First-principles data

MS-B86bl gives tetragonal CoMnEuP₂ (I4̄m2) (remark: another spin order may be lower) a total spin moment per formula unit of 6.78 μB.
DFT (r2SCAN) gives Tb11CdAuGe11O42 (P-3m1) (remark: 4f moments left out) a total spin moment per formula unit of 0.00 μB.
DFT (r2SCAN) predicts that rhombohedral TiGa₂MgO₆ (R3) has a total spin moment per formula unit of 0.00 μB.
DFT (r2SCAN) gives CrV2O6 (P42/mnm) a total spin moment per formula unit of 4.00 μB.
r2SCAN+D4 gives monoclinic SbTe₂Se₆ (C2/m) a total spin moment per formula unit of 0.00 μB.
vdW-DF-cx predicts that rhombohedral RuSc₂LaO₆ (R3) (remark: another spin order may be lower) has a total spin moment per formula unit of 1.0 μB.
DFT (r2SCAN) predicts that tetragonal Pt₉MnLi₂ (P4/mmm) has a total spin moment per formula unit of 0.00 μB.
r2SCAN+rVV10 predicts that RbInSbTe (P-1) has a total spin moment per formula unit of 0.00 μB.
DFT (LDA) gives cubic MnTlCl₃ (remark: in its own antiferromagnetic order) a total spin moment per formula unit of 0.00 μB.
DFT-PBE gives cubic RuMoGe (F4̄3m) a total spin moment per formula unit of 0.00 μB.
hybrid DFT (HSE06) predicts that tetragonal NiMgO₂ (I4₁/amd) has a total spin moment per formula unit of 0.00 μB.
r2SCAN+U predicts that rhombohedral BeMnB₂O₆ (R3̄) (remark: the magnetic order is undecided) has a total spin moment per formula unit of 3.0 μB.